DFT results

K2Li4SrGe24P24 [P4/m] by r2SCAN+rVV10 -> magnetic moment per atom 0.00 μB/atom
CuScS₂ [P3m1], Zr(Sc) by r2SCAN with HSE06 band edges -> emission FWHM at room temperature for hole capture in charge state 0 0.25 eV